We ran r²SCAN on ThTcCoSi2 [#66] (remark: the magnetic order is undecided) and found that its total spin moment is 0.00 μB/formula unit.